Simulation summary

crystal, space group, functional, other spins edge below the valence band top [eV], other spins edge above the conduction band bottom [eV]
monoclinic K2Mn2CrO6, #5, r²SCAN+U, 0.47, 0.14
K6NpO6, R-3, r²SCAN+U, 0.20, 0.05